DFT results

## tetragonal AgCd$_2$GaTe$_4$ (I-42m, #121)
r²SCAN+rVV10 and r²SCAN results
phonon frequency ω of the mode with the highest Raman intensity: 123 cm⁻¹
Raman peak area percent (strongest line): 48
Raman scattering efficiency S of the strongest mode: 3900 ×10⁻⁹ per cm per sr
total Raman efficiency S$_{tot}$: 8300 ×10⁻⁹ per cm per sr
average electronic contribution to the dielectric constant: 8.51

## orthorhombic SrAl$_2$(PO$_4$)$_2$F$_2$ (P2$_1$2$_1$2$_1$, #19)
r²SCAN results
phonon frequency ω of the mode with the highest Raman intensity: 1033 cm⁻¹
Raman peak area percent (strongest line): 17
Raman scattering efficiency S of the strongest mode: 13 ×10⁻⁹ per cm per sr
total Raman efficiency S$_{tot}$: 75 ×10⁻⁹ per cm per sr
average electronic contribution to the dielectric constant: 2.55